Cs₃BaSiAsS₃ [P1] was studied in HSE06+D3, where its E_f equals -1.27 eV atom⁻¹. Within r2SCAN+U, PbTiO₄ [I4₁md] is found to have an E_f of -2.11 eV atom⁻¹.